{"compound": "ordered In0.25Ga0.75Se", "space_group": "No. 8", "method": "rev-vdW-DF2", "cell volume V (16 atoms) [Å³]": 418.8, "volume per atom [Å³]": 26.17}
{"compound": "ordered WSe0.25Te1.75", "space_group": "No. 156", "method": "rev-vdW-DF2", "conventional cell volume [Å³]": 297.7, "number of atoms in the cell": 12, "volume per atom [Å³]": 24.81}
{"compound": "Y2Be3Si9O24", "space_group": "No. 175", "method": "r2SCAN meta-GGA", "unit cell volume (Z = 2) [Å³]": 1006}
{"compound": "Ti3Ru3Pt2", "space_group": "P2/m", "method": "r2SCAN meta-GGA", "conventional cell volume [Å³]": 235.5, "number of atoms in the cell": 16}
{"compound": "KCuSc2S4", "space_group": "No. 160", "method": "r2SCAN meta-GGA", "volume of the conventional unit cell (hexagonal axes) [Å³]": 491.5, "number of atoms in the cell": 24}
{"compound": "Al5P2As2Sb", "space_group": "Imm2", "method": "GGA-PBEsol", "unit cell volume [Å³]": 458.9, "number of formula units Z": 2, "volume per atom [Å³]": 22.94}
{"compound": "Y2Ir5B2", "space_group": "No. 166", "method": "r2SCAN meta-GGA", "unit cell volume (hexagonal axes, Z = 6) [Å³]": 807.8, "volume per atom [Å³]": 14.96}
{"compound": "BaPdO3", "space_group": "P63mc", "method": "SevenNet-0+D3(BJ) (machine-learned potential)", "conventional cell volume [Å³]": 151.5, "number of formula units Z": 2}
{"compound": "Mn3Fe6Ga3Ge2", "space_group": "No. 38", "method": "r2SCAN meta-GGA", "unit-cell volume [Å³]": 365.7, "number of atoms in the cell": 28}
{"compound": "NaKHgTe2", "space_group": "P-4m2", "method": "PET-MAD-S 1.6 (machine-learned potential)", "unit-cell volume [Å³]": 186.0, "number of formula units Z": 1, "volume per atom [Å³]": 37.20}
{"compound": "wurtzite AgBr", "space_group": "P63mc", "method": "DFT-LDA", "cell volume V [Å³]": 112.4, "number of formula units Z": 2}
{"compound": "FePtSe4", "space_group": "No. 14", "method": "PET-OMat-S (machine-learned potential)", "conventional cell volume (12 atoms) [Å³]": 218.1, "volume per atom [Å³]": 18.17}
{"compound": "LaNiRhSn2", "space_group": "No. 129", "method": "r2SCAN meta-GGA", "unit cell volume (10 atoms) [Å³]": 208.7, "volume per atom [Å³]": 20.87}
{"compound": "Fr2TiCl6", "space_group": "No. 225", "method": "PET-MAD-S 1.6+D3(BJ) (machine-learned potential)", "conventional cell volume (36 atoms) [Å³]": 1069}
{"compound": "IrCu7", "space_group": "No. 225", "method": "PET-OMat-S (machine-learned potential)", "volume of the conventional unit cell [Å³]": 392.9, "number of atoms in the cell": 32}
{"compound": "SiAs2S5", "space_group": "No. 13", "method": "r2SCAN+rVV10", "unit-cell volume (16 atoms) [Å³]": 418.7, "volume per atom [Å³]": 26.17}
{"compound": "antifluorite potassium sulfide", "method": "GGA-PBEsol", "volume of the conventional unit cell [Å³]": 391.8, "number of formula units Z": 4}
{"compound": "AgIn", "space_group": "No. 187", "method": "PET-OMat-S (machine-learned potential)", "cell volume (2 atoms) [Å³]": 42.93}
{"compound": "YNi3Cu2", "space_group": "P6/mmm", "method": "BEEF-vdW", "cell volume V [Å³]": 86.05, "number of atoms in the cell": 6, "volume per atom [Å³]": 14.34}
{"compound": "PtSiGe", "space_group": "P4/mmm", "method": "r2SCAN meta-GGA", "volume of the conventional unit cell [Å³]": 204.8, "number of atoms in the cell": 12}
{"compound": "CaAgI3", "space_group": "No. 166", "method": "r2SCAN+rVV10", "unit cell volume (hexagonal axes) [Å³]": 1107, "number of atoms in the cell": 30}
{"compound": "cubic K2SnCl6", "space_group": "Fm-3m", "method": "GGA-PBEsol", "cell volume V [Å³]": 976.1, "number of formula units Z": 4}
{"compound": "Cu2ZnSiTe4", "space_group": "No. 31", "method": "HSE06+D3", "conventional cell volume [Å³]": 408.0, "number of formula units Z": 2}
{"compound": "Li5ScO4", "space_group": "No. 61", "method": "r2SCAN meta-GGA", "cell volume V (80 atoms) [Å³]": 797.6, "volume per atom [Å³]": 9.970}
{"compound": "ordered LiAg2In0.5Ga0.5", "space_group": "No. 123", "method": "r2SCAN meta-GGA", "cell volume V (8 atoms) [Å³]": 133.5}
{"compound": "Nb2ZnC", "space_group": "P63/mmc", "method": "HSE06 hybrid DFT", "cell volume V [Å³]": 115.8, "number of formula units Z": 2}
{"compound": "Cd3ZnTe2S2", "space_group": "No. 25", "method": "r2SCAN meta-GGA", "conventional cell volume [Å³]": 226.7, "number of formula units Z": 1}
{"compound": "NbRuCo2", "space_group": "No. 123", "method": "PET-OMat-S (machine-learned potential)", "unit cell volume [Å³]": 52.19, "number of formula units Z": 1}
{"compound": "Al2NP", "space_group": "R-3m", "method": "PET-OMat-S (machine-learned potential)", "unit cell volume (hexagonal axes) [Å³]": 143.9, "number of formula units Z": 3}
{"compound": "Ba4SrZnW2O12", "space_group": "No. 148", "method": "r2SCAN+U", "unit cell volume (hexagonal axes, Z = 3) [Å³]": 885.6}
{"compound": "LiLa2MoO6", "space_group": "P21/c", "method": "r2SCANh", "cell volume V [Å³]": 249.2, "number of formula units Z": 2}
{"compound": "SrNiO3", "space_group": "Pnma", "method": "r2SCAN meta-GGA", "volume of the unit cell (Z = 4) [Å³]": 240.8}